DFT results

- TlMgUCl6 (P-31c): r2SCAN+U electron effective mass for density of states calculations 5.8 m0, effective density of states in the conduction band at room temperature 3.5e+20 cm⁻³, energy distance to the next-lowest conduction band with the same spin orientation 0.00 eV, separation between the spin-up and spin-down conduction band minima 0.28 eV, density-of-states mass md* for holes 34 m0, effective density of states for holes at room temperature 5e+21 cm⁻³
- K3Na2I3Br2 (I4/mmm): r2SCAN+rVV10 electron effective mass for density of states calculations 0.40 m0, effective density of states in the conduction band at room temperature 6.3e+18 cm⁻³, splitting between the lowest and second-lowest conduction bands 0.85 eV, valence-band hole effective mass 3.2 m0, density-of-states mass md* for holes 5.6 m0, effective density of states for holes at room temperature 3.4e+20 cm⁻³
- Tl2Ac2PaS6 (C2/m): r2SCAN+rVV10 electron effective mass for density of states calculations 2.6 m0, effective density of states in the conduction band at room temperature 1.1e+20 cm⁻³, energy distance to the next-lowest conduction band with the same spin orientation 0.00 eV, separation between the spin-up and spin-down conduction band minima 0.14 eV, valence-band hole effective mass 43 m0, density-of-states mass md* for holes 10 m0
- tetragonal CuInMg₂S₄ (No. 121): DFT (r2SCAN) electron effective mass for density of states calculations 0.24 m0, effective density of states in the conduction band at room temperature 2.9e+18 cm⁻³, splitting between the lowest and second-lowest conduction bands 1.17 eV, valence-band hole effective mass 2.2 m0, density-of-states mass md* for holes 6.2 m0, effective density of states for holes at room temperature 3.9e+20 cm⁻³